Computed values

With r2SCAN+U, we obtain for CoGa$_2$InO$_6$ (C2/c) a distance to the convex hull of 75 meV per atom and a mass per unit volume of 5.89 g cm⁻³.

Calculations on FeKO$_8$Pd$_3$ (Cm) with r²SCAN yield a distance to the convex hull of 0.0 meV per atom, a cohesive energy per atom of 4.05 eV/atom and a mass per unit volume of 5.90 g cm⁻³.

Calculations on As$_2$GaK$_2$Na (Ibam) with r2SCAN+rVV10 yield a distance to the convex hull of 0.0 meV per atom, a cohesive energy per atom of 2.67 eV/atom and a mass per unit volume of 3.32 g cm⁻³. In experiments on it, the density is 3.25 g/cm³ (X-ray density).

With r2SCAN+rVV10, we obtain for C16H14K2N6O5 (C2) a distance to the convex hull of 212 meV per atom, a cohesive energy per atom of 5.02 eV/atom and a mass per unit volume of 1.68 g cm⁻³.

Calculations on KNaNb$_2$O$_6$ (Pm) with r²SCAN yield a distance to the convex hull of 12 meV per atom, a cohesive energy per atom of 5.93 eV/atom and a mass per unit volume of 4.49 g cm⁻³. As measured, Na0.5K0.5NbO3 (alloy, Amm2) has a density of 4.46 g/cm³ (ceramic, hot pressed, 98.9% dense).

With r2SCAN+U, we obtain for Fe1 Nd3 O6 (Cmc2_1) (remark: 4f levels left out) a distance to the convex hull of 9 meV per atom, a mass per unit volume of 6.46 g cm⁻³ and a net magnetic moment excluding 4f moments of 5 μB per formula unit.

With r2SCAN+rVV10, we obtain for Na3Tl3CaCl8 (R-3m) a distance to the convex hull of 36 meV per atom, a cohesive energy per atom of 3.42 eV/atom, a mass per unit volume of 3.99 g cm⁻³ and an energy of formation including the spin-orbit interaction of -1.841 eV/atom.

With r²SCAN, we obtain for Rb2Be3S4 (Ibam) a distance to the convex hull of 0.0 meV per atom, a cohesive energy per atom of 4.05 eV/atom and a mass per unit volume of 3.00 g cm⁻³.

With r2SCAN+U, we obtain for Ba$_2$MnO$_6$Ta (I4/mmm) a distance to the convex hull of 2 meV per atom, a mass per unit volume of 7.48 g cm⁻³ and an energy of formation including the spin-orbit interaction of -3.075 eV/atom.

With r2SCAN+rVV10, we obtain for CeLa$_2$Se$_6$Tl$_3$ (C2/m) a distance to the convex hull of 0.0 meV per atom, a cohesive energy per atom of 4.63 eV/atom, a mass per unit volume of 6.62 g cm⁻³ and an energy of formation including the spin-orbit interaction of -1.584 eV/atom.

Calculations on Ba4YNp3O12 (C2/m) with r²SCAN yield a distance to the convex hull of 21 meV per atom, a cohesive energy per atom of 6.40 eV/atom, a mass per unit volume of 7.61 g cm⁻³ and an energy of formation including the spin-orbit interaction of -3.438 eV/atom.

With r2SCAN+rVV10, we obtain for F$_2$O$_6$P$_2$Sn (P-3) a distance to the convex hull of 0.0 meV per atom, a cohesive energy per atom of 5.11 eV/atom, a mass per unit volume of 3.62 g cm⁻³ and an energy of formation including the spin-orbit interaction of -2.436 eV/atom.

With r2SCAN+rVV10, we obtain for GeMg$_2$Se$_4$ (I-42m) a distance to the convex hull of 58 meV per atom, a cohesive energy per atom of 3.58 eV/atom and a mass per unit volume of 3.83 g cm⁻³.

Calculations on LiSe$_8$Tl$_3$U$_3$ (R-3m) with r2SCAN+rVV10 yield a distance to the convex hull of 41 meV per atom, a cohesive energy per atom of 4.40 eV/atom, a mass per unit volume of 7.25 g cm⁻³ and an energy of formation including the spin-orbit interaction of -1.154 eV/atom.

Calculations on RbCmPo$_2$ (R-3m) with r2SCAN+rVV10 yield a distance to the convex hull of 0.0 meV per atom, a cohesive energy per atom of 3.76 eV/atom, a mass per unit volume of 7.68 g cm⁻³, a net magnetic moment of 0.00 μB per formula unit and an energy of formation including the spin-orbit interaction of -1.193 eV/atom.

With r²SCAN, we obtain for BaClF$_2$Na (P4mm) a distance to the convex hull of 72 meV per atom, a cohesive energy per atom of 4.52 eV/atom and a mass per unit volume of 3.38 g cm⁻³.

Calculations on Ag$_2$H$_3$N$_{11}$ (P2$_1$/c) with r²SCAN yield a distance to the convex hull of 390 meV per atom, a cohesive energy per atom of 3.79 eV/atom and a mass per unit volume of 3.21 g cm⁻³.

Calculations on RbAgTiTe3 (P21/m) with r2SCAN+rVV10 yield a distance to the convex hull of 23 meV per atom, a cohesive energy per atom of 3.54 eV/atom, a mass per unit volume of 5.72 g cm⁻³ and an energy of formation including the spin-orbit interaction of -0.796 eV/atom.

Calculations on Br$_8$Mn$_7$O$_{18}$Sb$_{10}$ (P-1) with r2SCAN+U+rVV10 yield a distance to the convex hull of 0.0 meV per atom, a mass per unit volume of 5.05 g cm⁻³ and an energy of formation including the spin-orbit interaction of -1.532 eV/atom.

With r2SCAN+U, we obtain for F$_2$I$_4$Tl$_2$U (C2/m) a distance to the convex hull of 62 meV per atom and a mass per unit volume of 6.10 g cm⁻³.

With r2SCAN+rVV10, we obtain for C$_{10}$H$_{10}$Br$_4$MnN$_2$ (C2/c) a distance to the convex hull of 178 meV per atom, a cohesive energy per atom of 4.67 eV/atom and a mass per unit volume of 2.67 g cm⁻³.

With r2SCAN+rVV10, we obtain for NiRb$_2$Sb$_2$ (Cmcm) a distance to the convex hull of 33 meV per atom, a cohesive energy per atom of 2.85 eV/atom, a mass per unit volume of 4.73 g cm⁻³ and an energy of formation including the spin-orbit interaction of -0.423 eV/atom.

Calculations on Fr$_5$O$_5$Pa (C2/m) with r2SCAN+rVV10 yield a distance to the convex hull of 0.0 meV per atom, a mass per unit volume of 8.17 g cm⁻³ and an energy of formation including the spin-orbit interaction of -2.158 eV/atom.

With r2SCAN+rVV10, we obtain for Cl$_5$OsTl (P-1) a distance to the convex hull of 46 meV per atom, a cohesive energy per atom of 3.34 eV/atom, a mass per unit volume of 5.51 g cm⁻³ and an energy of formation including the spin-orbit interaction of -0.821 eV/atom.

Calculations on Ac$_2$O$_7$Pu$_2$ (Fd-3m) with r2SCAN+U yield a distance to the convex hull of 0.0 meV per atom and a mass per unit volume of 9.55 g cm⁻³.

With r²SCAN, we obtain for BiNa$_3$S$_6$Sm$_2$ (C2/m) (remark: 4f levels left out) a distance to the convex hull of 0.0 meV per atom, a mass per unit volume of 4.49 g cm⁻³ and an energy of formation including the spin-orbit interaction of -1.674 eV/atom.

With r²SCAN, we obtain for CoS$_3$Y (Pnma) a distance to the convex hull of 69 meV per atom, a cohesive energy per atom of 4.94 eV/atom and a mass per unit volume of 4.77 g cm⁻³.

Calculations on Al$_2$Se$_4$Zn (P-42m) with r²SCAN yield a distance to the convex hull of 10 meV per atom, a cohesive energy per atom of 3.66 eV/atom and a mass per unit volume of 4.31 g cm⁻³. Measurements on Al2Se4Zn (I-4) find a density of 4.37 g/cm³ (direct experimental density, not x-ray).

Calculations on Br$_3$F$_6$V (P-1) with r2SCAN+rVV10 yield a distance to the convex hull of 4 meV per atom, a cohesive energy per atom of 3.38 eV/atom and a mass per unit volume of 3.58 g cm⁻³.

Calculations on Rb$_2$Se$_4$Te (C2/m) with r2SCAN+rVV10 yield a distance to the convex hull of 0.0 meV per atom, a cohesive energy per atom of 2.89 eV/atom, a mass per unit volume of 4.57 g cm⁻³ and an energy of formation including the spin-orbit interaction of -0.748 eV/atom.

Calculations on Bi$_3$Mg$_2$Ni$_3$Ta (Cc) with r²SCAN yield a distance to the convex hull of 95 meV per atom, a cohesive energy per atom of 3.75 eV/atom, a mass per unit volume of 9.80 g cm⁻³ and an energy of formation including the spin-orbit interaction of -0.134 eV/atom.

Calculations on Co$_2$F$_8$NiSr (P2/m) with r2SCAN+U yield a distance to the convex hull of 75 meV per atom and a mass per unit volume of 4.40 g cm⁻³.